Computed values

crystal; theory; result
Cu₂CdGeTe₄(001) (I-42m) with a NbN(100) (Fm-3m) overlayer; r2SCAN+rVV10; "shortest distance across the interface 1.98 Å; interface dipole Δ -1.15 eV"
CaSb₂O₆(10-12) (P-31m) with a ZrW₂(100) (Fd-3m) overlayer; r2SCAN+rVV10; "shortest distance across the interface 1.98 Å; interface dipole Δ -0.21 eV"
BiFeO₃(11-20) (R3c) with a ScAs(100) (Fm-3m) overlayer; r2SCAN+rVV10; "shortest distance across the interface 2.01 Å; interface dipole Δ 0.0441 eV"
CaCO₃(10-14) (R-3c) with a LiPd(10-11) (P-6m2) overlayer; r2SCAN+rVV10; "shortest distance across the interface 1.88 Å; interface dipole Δ 0.38 eV"
CdF₂(111) (Fm-3m) with a Ta(110) (Im-3m) overlayer; r2SCAN+rVV10; "shortest distance across the interface 2.15 Å; interface dipole Δ 0.628 eV"
SnS₂(0001) (P-3m1) with a TiTc(100) (Pm-3m) overlayer; r2SCAN+rVV10; "shortest distance across the interface 2.40 Å; interface dipole Δ -2.16 eV"
P4/mbm Mo3B2(201) on F-43m TiNiSn(110); r2SCAN+rVV10; "shortest distance across the interface 2.18 Å; interface dipole Δ 0.58 eV"
SiO₂(001) (P4₁2₁2) with a Tl(0001) (P6₃/mmc) overlayer; r2SCAN+rVV10; "shortest distance across the interface 2.39 Å; interface dipole Δ -3.41 eV"
MgTe₂O₅(010) (Pbcn) with a Sb(0001) (R-3m) overlayer; r2SCAN+rVV10; "shortest distance across the interface 3.06 Å; interface dipole Δ -0.18 eV"
Bi₂Te₃(0001) (R-3m) with a Cu₃Sn(021) (Pmmn) overlayer; r2SCAN+rVV10; shortest distance across the interface 2.63 Å
SrZrO₃(100) (Pm-3m) with an AgBr(100) (Fm-3m) overlayer; r2SCAN+rVV10; "shortest distance across the interface 2.32 Å; interface dipole Δ 2.09 eV"
MgSb₂O₆(001) (P4₂/mnm) with an AlB₂(10-12) (P6/mmm) overlayer; r2SCAN+rVV10; "shortest distance across the interface 1.76 Å; interface dipole Δ -1.24 eV"